Calculated properties

We ran DFT-r2SCAN on RbO₆ (C2/c) and found that its total magnetic moment per atom is 0.0 μB/atom. When Rb3CuMn2Cl9 (C2/m) is calculated with r2SCAN+U, the total magnetic moment per atom is 0.0 μB/atom. We ran DFT-r2SCAN on the (110) facet of GaIrFeTi (F4̄3m) (4.2 Å thick layer) (remark: doubtful) and found that its total magnetic moment per atom is 0.4 μB/atom. We ran DFT-r2SCAN on MnBeSe₂ (I4̄2d) and found that its total magnetic moment per atom is 0.0 μB/atom. We ran DFT-r2SCAN on MnAu8Ga2 (P-1) and found that its total magnetic moment per atom is 0.4 μB/atom. When NbGd₂O₅ (Cm) is calculated with DFT-r2SCAN, the total magnetic moment per atom is 0.0 μB/atom. When Mo₂Fe₂NiMgO₈ (C2/m) is calculated with r2SCAN+U, the total magnetic moment per atom is 0.1 μB/atom. We ran DFT-PBEsol on TiU (Pmma) and found that its total magnetic moment per atom is 0.0 μB/atom. We ran DFT-r2SCAN on Al₃Sr₇N₂ (Cmmm) and found that its total magnetic moment per atom is 0.0 μB/atom. We ran DFT-r2SCAN on RuLa₂Sr (P3̄m1) and found that its total magnetic moment per atom is 0.1 μB/atom. When CdPd₂Gd₂ (P4/mbm) is calculated with DFT-r2SCAN, the total magnetic moment per atom is 0.0 μB/atom. We ran r2SCANh on PdSe₂ (C2/c) and found that its total magnetic moment per atom is 0.0 μB/atom. When RuCoP (P4/nmm) is calculated with DFT-r2SCAN, the total magnetic moment per atom is 0.6 μB/atom. We ran DFT (LDA) on GaAgI₄ (I4̄) and found that its total magnetic moment per atom is 0.0 μB/atom. When SnZnRb₂Te₄ (I4̄2m) is calculated with DFT-HSE06, the total magnetic moment per atom is 0.0 μB/atom. We ran DFT-r2SCAN on Ti3Ni3Ge2Si (P-62m) and found that its total magnetic moment per atom is 0.0 μB/atom. When PbNiSe₂O₆ (Cmc2₁) is calculated with r2SCAN+U, the total magnetic moment per atom is 0.0 μB/atom. When V₃ZrO₆ (R3̄) (in the ZrNb₃O₆ lattice) is calculated with DFT-HSE06, the total magnetic moment per atom is 0.6 μB/atom. When GdY₃P₄O₁₆ (Cm) is calculated with DFT-r2SCAN, the total magnetic moment per atom is 0.3 μB/atom. When VAu₂BaSe₄ (I222) (ferromagnetic configuration) is calculated with DFT-r2SCAN, the total magnetic moment per atom is 0.1 μB/atom. When W₇Ta (P4/mmm) is calculated with DFT-r2SCAN, the total magnetic moment per atom is 0.0 μB/atom. When Cu₂Pd₉Fe (P4/mmm) is calculated with DFT-r2SCAN, the total magnetic moment per atom is 0.0 μB/atom. We ran r2SCAN+rVV10 on C6H7ClCoN2O3 (P21/c) and found that its total magnetic moment per atom is 0.0 μB/atom. We ran DFT-r2SCAN on Nb3V4Sn2 (P-3m1) and found that its total magnetic moment per atom is 0.0 μB/atom.